crystal, symmetry, functional, remark, result
Nb₃W₃Co₆Ni, Cm, DFT (PBEsol), -, unit-cell volume 333.1 Å³; number of formula units Z 2
C₁₆H₁₀ZnN₄O₂, P-1, MACE-MPA-0+D3(BJ) (machine-learned potential), doubtful: it relaxed to a cell whose proportions differ from the given one's by over 8%, unit-cell volume 340.2 Å³; number of atoms in the cell 33; volume per atom 10.31 Å³
Zr₃N₄, C2/m, DFT (PBEsol), doubtful: two programs disagree under PBEsol, unit-cell volume (Z = 2) 186.5 Å³
CaInSn₄, C2/m, DFT (LDA), doubtful: it relaxed to a cell whose proportions differ from the given one's by over 8%, unit-cell volume 314.3 Å³; number of atoms in the cell 12
Co5Zn3Ge2, Cmcm, DFT (PBE), -, unit-cell volume 526.8 Å³; number of atoms in the cell 40
CsCu3O2, P-3m1, hybrid DFT (HSE06), -, unit-cell volume (6 atoms) 135.3 Å³; volume per atom 22.55 Å³
lithium niobite (LiNbO₂), -, hybrid DFT (HSE06), -, unit-cell volume (Z = 2) 75.44 Å³; volume per atom 9.430 Å³
Cs₂LiTlBr₅, Cmc2₁, r2SCAN+rVV10, -, unit-cell volume (Z = 4) 1302 Å³; volume per atom 36.16 Å³